According to r2SCAN, Cs3SrSiS4I (No. 14) (temperature: 300) has a r2SCAN BTE lattice thermal conductivity along c at 300 K of 0.30 W/mK. According to r2SCAN+rVV10, BiInTe (Pnma) (at 300 K) has a phonon frequency at 50% of cumulative κ_lat (grain size 100 nm) of 31 1/cm and a phonon frequency at 90% of cumulative κ_lat (grain size 100 nm) of 55 1/cm. At the r2SCAN+rVV10 level, Ba3MnU2S9 (No. 164) shows an electron DOS effective mass of 2.8 m₀, an effective density of states for electrons at T = 300 K of 1.2e+20 per cm³, an energy of the next same-spin conduction band above the lowest conduction band of 0.15 eV, an effective mass of holes of 19 m₀, a density of states effective mass of holes of 16 m₀ and an effective density of states in the valence band at 300 K of 1.6e+21 per cm³. According to r2SCAN+U+rVV10, TiCl3 (No. 12) has an electron effective mass parallel to the layers of 11 m₀, an electron DOS effective mass of 14 m₀, an effective density of states for electrons at T = 300 K of 1.3e+21 per cm³, an energy of the next same-spin conduction band above the lowest conduction band of 0.00 eV, an effective mass of holes of 17 m₀ and an effective mass of holes within the layers of 12 m₀. At the HSE06 level, AlB5N6 (No. 5) shows a calculated minimum direct band gap of 5.031 eV. According to r2SCAN+U+rVV10, FeCr2O8(NO2) (No. 12) has a 2p-projected electron count per O site in the occupied bands of 4.5 and an O 2p-band center vs. VBM (occupied states) of -2.88 eV. According to r2SCAN+rVV10, K6Na3AlSb4 (No. 194) has a r.m.s. amplitude of thermal vibration of K along the c-axis at T = 298 K of 0.165 Å, a root-mean-square displacement of potassium perpendicular to the c axis at 298 K of 0.158 Å, a r.m.s. amplitude of thermal vibration of Na along the c-axis at T = 298 K of 0.155 Å, a root-mean-square displacement of sodium perpendicular to the c axis at 298 K of 0.173 Å, a r.m.s. amplitude of thermal vibration of Al along the c-axis at T = 298 K of 0.120 Å and a root-mean-square displacement of aluminum perpendicular to the c axis at 298 K of 0.122 Å. At the r2SCAN level, Mg5Ag4Zn (No. 123) shows a NN Mg–Zn separation of 2.84 Å and a NN Mg–Ag separation of 2.85 Å. At the r2SCAN level, BaPdGe3 (No. 107) shows a mean atomic volume of 21.8 Å³/atom. According to r2SCAN, TaCrP (No. 189) has a G of 126 GPa, a Young's modulus of 317 GPa, a negative ratio of transverse to axial strain of 0.26, a mass per unit volume of 10.9 g cm⁻³, a bulk modulus of 216 GPa and a universal elastic anisotropy (AU) of 0.37. At the HSE06 level, NbMnPt4Al2 (P4/mmm) (remark: not the ground state) shows a magnetic moment per atom of 0.14 μB/atom. According to PET-MAD-S 1.6 (machine-learned potential), cadmium at the lithium position in Li2BaMg2Si2 (No. 166) (1 in 14) has an energy of substitution of 0.38 eV. At the r2SCAN+rVV10 level, NaB(OH)4 (No. 14) shows an energy above the convex hull of 0.0 meV per atom, an E_coh of 4.47 eV atom⁻¹ and a mass per unit volume of 2.02 g cm⁻³. Experiment gives NaB(OH)4 (P-1) a density of 1.91 g/cm³ (293 K). According to r2SCAN, the (010) surface plane of Sc5As4Te (No. 71) (Sc5As4Te termination above Sc5As4Te) has an isotropic part of the surface stress tensor (positive for tension) of 1.6 N/m. At the r2SCAN level, HfTaCN (No. 160) shows a 2p-projected electron count per N site in the occupied bands of 4.2 and a barycentre of the filled part of the N 2p band referenced to the Fermi energy of -5.71 eV. According to r2SCAN, Hf2Fe3Ir (No. 194) has an avg. Bader vol. (Hf) of 13.8 Å³, an avg. Bader vol. (Fe) of 13.4 Å³ and an avg. Bader vol. (Ir) of 21.5 Å³. According to r2SCAN+rVV10, PaNI (No. 166) has a ΔEf of -1.76 eV atom⁻¹. At the PET-OMat-S (machine-learned potential) level, In5N4P (No. 160) (-2.25% uniaxial strain along [0001]) shows a lowest Γ-point phonon frequency excluding acoustic modes (imaginary reported as negative) of 37.20 1/cm. At the r2SCAN+rVV10 with HSE06 band edges level, germanium monohydride/SiH bilayer shows a conduction band offset of the top layer with respect to the bottom layer of -0.510 eV. At the r2SCAN level, Sc2TiO5 (Cmc21) (remark: signs depend on the cell's orientation) shows an e15 component of the piezoelectric stress tensor of -0.03 C/m2, an e24 component of the piezoelectric stress tensor of 0.20 C/m2, an e31 component of the piezoelectric stress tensor of -0.01 C/m2, an e32 component of the piezoelectric stress tensor of -0.07 C/m2 and an e33 component of the piezoelectric stress tensor of -0.01 C/m2. At the r2SCAN level, Pb2P2S6 (No. 14) shows a NN P–S separation of 2.02 Å and a NN Pb–S separation of 3.01 Å. According to r2SCAN, Sr2PdF6 (No. 64) has a me* along c of 37 m₀ and an electron effective mass along b of 38 m₀. According to r2SCAN+rVV10, Ta2GaCl6 (No. 12) has a mass per unit volume of 5.141 g cm⁻³, an average nearest-neighbor distance of 2.553 Å, a unit-cell parameter a of 12.79 Å, a unit-cell parameter b of 3.317 Å, a c lattice constant of 10.56 Å and a conventional-cell β of 111.8 °. At the r2SCAN+rVV10 level, Cs2S3 (No. 36) shows a ΔEf of -1.02 eV atom⁻¹. At the r2SCAN level, Zr3RhGa3 (No. 63) shows a hyperbolic spectral bandwidth Δ(ħω) of 0.00 eV and a ⟨ε2^inter⟩ (800–2500 nm) of 36. At the r2SCAN level, LaIr2SnAs (No. 129) (remark: metallic, and in good metals electrons carry most of the heat) shows a ratio of bulk to shear moduli (K/G) of 2.67, a longitudinal wave speed cL of 4.35 km/s, a transverse wave speed cT of 2.17 km/s, a vm of 2.44 km/s, a characteristic Debye temperature Θ of 265 K and a glass limit of κ_lat of 0.65 W/mK. At the MACE-MPA-0 (machine-learned potential) level, Pt4Fe4Ga (No. 139) shows an elastic stiffness coefficient c44 of 108.2 GPa, a VRH Poisson's ratio of 0.336, a polycrystalline longitudinal elastic wave velocity vl of 4.652 km/s, a polycrystalline transverse sound velocity of 2.312 km/s and a Debye temperature (elastic) of 319.9 K. At the r2SCAN level, the Se 3d core level of BaAgSeF (P4/nmm) (reference: 2H-NbSe2, in space group 194) shows a core-level-to-VBM binding energy difference of 53.25 eV, a core-electron binding energy shift (ΔCEBE) of 0.15 eV, a core-level shift excluding final-state screening of -0.49 eV and a screening contribution to the core-level shift of 0.64 eV. According to r2SCAN, ScZr3N (No. 221) has a reflectivity (450 nm) of 50 %, a reflectivity (550 nm) of 43 %, a reflectivity (633 nm) of 45 % and a reflectivity (650 nm) of 44 %. At the r2SCAN level, the (112) surface of Co3Ni8 (C2/m) shows a surface energy of 2.45 J m-2. At the r2SCAN level, BaPd4Bi2 (No. 140) shows an electronic density of states at the Fermi level N(EF) of 0.56 per eV per atom. According to r2SCAN, SrAg6Ge2 (No. 123) has a ΔEf of -0.17 eV atom⁻¹.